Computed values

We ran r²SCAN+rVV10 on Cd₄InGaAs₂S₄ (Cm) and found that its total magnetic moment per atom is 0.0 μ_B/atom. When LaBeN (Cmcm) is calculated with optB86b-vdW, the total magnetic moment per atom is 0.0 μ_B/atom. We ran DFT-PBEsol on Ru₃Ag₂Mn₇ (P3m1) and found that its total magnetic moment per atom is 0.1 μ_B/atom. We ran DFT (LDA) on a thin film exposing the (001) face of Fe₄Zn₃ (thickness ≈ 10 Å, indexed as {100} in the underlying cubic cell, Ag substituted for the outermost Zn) and found that its total magnetic moment per atom is 1.3 μ_B/atom.